Calculated properties

- rhombohedral Pb7SeBr12 (No. 148): r2SCAN+rVV10 volume of the unit cell (hexagonal axes) 2195 Å³, number of formula units Z 3
- trigonal sulphur (S) (No. 152): revPBE+D3 volume of the unit cell (3 atoms) 76.54 Å³, volume per atom 25.51 Å³
- monoclinic Ca2Sn3O8 (No. 12): r2SCAN meta-GGA volume of the unit cell (26 atoms) 360.4 Å³
- tetragonal CdMnAl4S8 (No. 81): r2SCAN+rVV10 volume of the unit cell (14 atoms) 306.2 Å³
- hexagonal AsSCl (No. 186): PET-MAD-S 1.6+D3(BJ) (machine-learned potential) volume of the unit cell 133.9 Å³, number of atoms in the cell 6, volume per atom 22.32 Å³
- rhombohedral Sr3LaMgIn3 (No. 160): r2SCAN meta-GGA volume of the unit cell (hexagonal axes, Z = 3) 795.3 Å³
- KSbS2 (C2/c): GGA-PBE volume of the unit cell (16 atoms) 499.4 Å³
- orthorhombic Al2Se2Te (No. 71): HSE06 hybrid DFT volume of the unit cell 237.8 Å³, number of formula units Z 2, volume per atom 23.78 Å³
- orthorhombic Ce2Ru2In (No. 65): r2SCAN meta-GGA volume of the unit cell 222.4 Å³, number of atoms in the cell 10
- AgCdAlTe3 (C2221): r2SCAN+rVV10 volume of the unit cell (24 atoms) 758.4 Å³
- tetragonal V7Cr (No. 139): r2SCAN-L volume of the unit cell (Z = 2) 209.4 Å³
- YSc2InN4 (I4/mmm): GGA-PBE volume of the unit cell (Z = 2) 204.8 Å³, volume per atom 12.80 Å³